Calculated properties

According to r2SCAN, Ti2Mo4Sn3C3 (No. 15) has a titanium electric field gradient (Vzz) of -0.75 ×10²¹ V/m², an asymmetry parameter of the electric field gradient at Ti of 0.94, a modulus of the titanium nuclear quadrupole coupling e²Qq/h of 4.45 MHz and a highest-frequency Ti NQR line of 0.862 MHz. According to r2SCAN, Mg3CuZn2 (Cmcm) has a copper electric field gradient (Vzz) of -0.59 ×10²¹ V/m², an asymmetry parameter of the electric field gradient at Cu of 0.60, a modulus of the copper nuclear quadrupole coupling e²Qq/h of 3.12 MHz, a highest-frequency Cu NQR line of 1.65 MHz, a zinc electric field gradient (Vzz) of -4.07 ×10²¹ V/m² and an asymmetry parameter of the electric field gradient at Zn of 0.15.